| Crystal | Space group | Theory | Volume of the unit cell [Å³] | Number of formula units Z | Volume per atom [Å³] |
|---|---|---|---|---|---|
| rock-salt titanium(IV) carbide | Fm-3m, #225 | PW91 | 81.50 | 4 | 10.19 |